RuNiAl2 (Cmmm); PET-OMat-S (machine-learned potential); cell volume V: 204.8 Å³; number of atoms in the cell: 16
orthorhombic GaCsBrF2 (Imm2, no. 44); PBE; unit cell volume: 608.5 Å³; number of atoms in the cell: 20